r²SCAN+rVV10 gives K2CoS2 (space group Ibam, orthorhombic) a main component V_zz of the EFG tensor at K of -1.36 ×10²¹ V/m², an asymmetry parameter η of the K EFG tensor of 0.52, a magnitude of C_Q(K) of 1.99 MHz, a highest ν_NQR(K) of 1.04 MHz, a main component V_zz of the EFG tensor at Co of -1.54 ×10²¹ V/m² and an asymmetry parameter η of the Co EFG tensor of 0.53.

DFT (r2SCAN) predicts that MgRh2Ga2 (space group P4/mbm, tetragonal) has a main component V_zz of the EFG tensor at Mg of 0.90 ×10²¹ V/m², an asymmetry parameter η of the Mg EFG tensor of 0.00, a magnitude of C_Q(Mg) of 4.34 MHz, a highest ν_NQR(Mg) of 1.30 MHz, a main component V_zz of the EFG tensor at Rh of -6.28 ×10²¹ V/m² and an asymmetry parameter η of the Rh EFG tensor of 0.22.

r²SCAN+rVV10 predicts that UH2Cl2 (space group R-3m, rhombohedral) has a main component V_zz of the EFG tensor at H of -0.59 ×10²¹ V/m², an asymmetry parameter η of the H EFG tensor of 0.04, a magnitude of C_Q(H) of 0.041 MHz, a highest ν_NQR(H) of 0.031 MHz, a main component V_zz of the EFG tensor at Cl of 1.20 ×10²¹ V/m² and an asymmetry parameter η of the Cl EFG tensor of 0.23.

DFT (r2SCAN) predicts that ScNb6Sn6 (space group P6/mmm, hexagonal) has a main component V_zz of the EFG tensor at Sc of -1.98 ×10²¹ V/m², an asymmetry parameter η of the Sc EFG tensor of 0.00, a magnitude of C_Q(Sc) of 10.5 MHz, a highest ν_NQR(Sc) of 2.25 MHz, a main component V_zz of the EFG tensor at Nb of -11.8 ×10²¹ V/m² and an asymmetry parameter η of the Nb EFG tensor of 0.88.

DFT (r2SCAN) predicts that ScHf2ZrAs4 (space group P2/m, monoclinic) has a main component V_zz of the EFG tensor at Sc of -0.24 ×10²¹ V/m², an asymmetry parameter η of the Sc EFG tensor of 0.30, a magnitude of C_Q(Sc) of 1.28 MHz, a highest ν_NQR(Sc) of 0.271 MHz, a main component V_zz of the EFG tensor at Zr of -0.97 ×10²¹ V/m² and an asymmetry parameter η of the Zr EFG tensor of 0.78.

DFT (r2SCAN) predicts that LaAg2O4 (space group I41/a, tetragonal) has a main component V_zz of the EFG tensor at La of 2.23 ×10²¹ V/m², an asymmetry parameter η of the La EFG tensor of 0.64, a magnitude of C_Q(La) of 11.1 MHz, a highest ν_NQR(La) of 2.28 MHz, a main component V_zz of the EFG tensor at Ag of 5.85 ×10²¹ V/m² and an asymmetry parameter η of the Ag EFG tensor of 0.83.

DFT (r2SCAN) predicts that ZrNi2Rh (space group P4/mmm) has a main component V_zz of the EFG tensor at Zr of 0.90 ×10²¹ V/m², an asymmetry parameter η of the Zr EFG tensor of 0.00, a magnitude of C_Q(Zr) of 3.84 MHz, a highest ν_NQR(Zr) of 1.15 MHz, a main component V_zz of the EFG tensor at Ni of 2.25 ×10²¹ V/m² and an asymmetry parameter η of the Ni EFG tensor of 0.36.

DFT (r2SCAN) gives VIrSi (space group P-6m2, hexagonal) a main component V_zz of the EFG tensor at V of -3.12 ×10²¹ V/m², an asymmetry parameter η of the V EFG tensor of 0.00, a magnitude of C_Q(V) of 3.92 MHz, a highest ν_NQR(V) of 0.839 MHz, a main component V_zz of the EFG tensor at Si of 6.19 ×10²¹ V/m² and an asymmetry parameter η of the Si EFG tensor of 0.00.

r²SCAN+rVV10 predicts that CdZnTe2 (space group P-4m2) has a main component V_zz of the EFG tensor at Cd of -2.40 ×10²¹ V/m², an asymmetry parameter η of the Cd EFG tensor of 0.00, a main component V_zz of the EFG tensor at Zn of 0.93 ×10²¹ V/m², an asymmetry parameter η of the Zn EFG tensor of 0.00, a magnitude of C_Q(Zn) of 2.75 MHz and a highest ν_NQR(Zn) of 0.826 MHz.

r²SCAN+rVV10 predicts that C4H12Cl4S2Zr (space group Cc, monoclinic) has a main component V_zz of the EFG tensor at Zr of 6.13 ×10²¹ V/m², an asymmetry parameter η of the Zr EFG tensor of 0.43, a magnitude of C_Q(Zr) of 26.1 MHz and a highest ν_NQR(Zr) of 7.56 MHz.

r²SCAN+rVV10 predicts that Sr3NiP2 (space group Pnma, orthorhombic) has a main component V_zz of the EFG tensor at Ni of 14.1 ×10²¹ V/m², an asymmetry parameter η of the Ni EFG tensor of 0.23, a magnitude of C_Q(Ni) of 55.1 MHz and a highest ν_NQR(Ni) of 27.8 MHz.

r²SCAN+rVV10 predicts that C4H11ClSi (space group Pna21, orthorhombic) has a main component V_zz of the EFG tensor at Si of 1.98 ×10²¹ V/m², an asymmetry parameter η of the Si EFG tensor of 0.11, a main component V_zz of the EFG tensor at Cl of 34.6 ×10²¹ V/m², an asymmetry parameter η of the Cl EFG tensor of 0.02, a magnitude of C_Q(Cl) of 68.3 MHz and a highest ν_NQR(Cl) of 34.1 MHz.